Simulation summary

## Y4Pd6Pt7 (space group Im-3m)
r2SCAN meta-GGA results
mean Bader basin volume (Y): 13.9 Å³
mean Bader basin volume (Pd): 18.1 Å³
mean Bader basin volume (Pt): 20.0 Å³

## monoclinic VCr2S4 (space group C2/m)
r2SCAN meta-GGA results
distance to the next valence band of its spin: 0.32 eV

## orthorhombic Ga6RhTi5 (space group Immm)
r2SCAN meta-GGA results
mean Bader charge (Ti): 1.01 e
mean Bader charge (Rh): -0.96 e
mean Bader charge (Ga): -0.69 e

## monoclinic Ge2P2S6 (space group Pc)
r2SCAN+rVV10 and r2SCAN results
largest harvesting figure: 1.7 GPa

## monoclinic Pd2Ni2TiZr2As4 (space group Pm)
r2SCAN meta-GGA results
resistivity times mean free path along worst axis: 152 ×10⁻¹⁶ Ω m²

## trigonal Pd2ZrO6 (space group P-31m), -1% [1-100] uniaxial strain
r2SCAN meta-GGA results
energy relative to the unstrained cell: 0.766 meV/atom
uniaxial stress, positive in tension: -2.157 GPa

## orthorhombic La4PTe3 (space group Cmmm)
r2SCAN+rVV10 results
shear modulus: 32.9 GPa
Young's modulus: 84.0 GPa
Poisson ratio: 0.28
density: 6.24 g/cm³
hydrostatic bulk modulus: 62.8 GPa
universal anisotropy index: 2.1

## Ba4CoRe2O12 (space group R-3m)
r2SCAN+U results
electron mass (in the ab plane): 2.0 m_e
electron mass (along c): 3.5 m_e

## monoclinic NiLiBr4 (space group P2_1/c)
r2SCAN+U+rVV10 results
nearest neighbours (Ni–Br): 2.42 Å
nearest neighbours (Li–Br): 2.61 Å

## triclinic C10H10N4O2 (space group P-1)
r2SCAN+rVV10 results
energy above hull: 278 meV/atom
cohesive energy: 4.93 eV/atom
density: 1.52 g/cm³

## monoclinic SnZrF6 (space group P2/c), point defect Sn_i, Δμ at the growth limit of lowest defect ΔH_f
r2SCAN+rVV10 with HSE06 band edges results
formation energy with Fermi level at valence band top (charge -2): 10.90 eV

## Sn2MoO6 (space group P42/mnm)
r2SCAN+U results
largest spin moment within a sphere: 1.13 μB
best other order less best altermagnet: -2.0 meV per magnetic atom

## tetragonal SnAg3Pt4 (space group I4/mmm), +2.4% equibiaxial strain in (110)
GGA-PBEsol results
reflectance at 589 nm: 59.21 %
refractive index at 589 nm: 2.696
extinction coefficient at 589 nm: 3.575
extinction coefficient at 193 nm: 1.664

## monoclinic Rh2BaSi9(010) slab (space group C2/c), terminated by half a layer of Si, with Ba beneath, from the bulk band edges
r2SCAN meta-GGA results
surface ionization energy: 4.75 eV

## rhombohedral ordered Ba0.5Sr0.5F (space group R-3m)
PET-MAD-S 1.6 (machine-learned potential) results
bulk modulus: 36 GPa

## orthorhombic Zn4AuRh3 (space group Pmmm)
r2SCAN meta-GGA results
energy of formation: -0.43 eV per atom